First-principles data

Calculations on BeCd2Hg2Se5 (I-4m2) with DFT-r2SCAN yield a heat of formation of -0.53 eV/atom.

With DFT-PBEsol, we obtain for Ni5Co2Sn (I4/mmm) a C13 of 169.2 GPa, a C33 of 272.1 GPa, a C44 of 113.3 GPa, a largest local magnetic moment (spin contribution) of 1.717 μ_B, a Voigt-Reuss-Hill Poisson ratio ν_VRH of 0.313 and a polycrystalline longitudinal sound velocity of 5.776 km s⁻¹.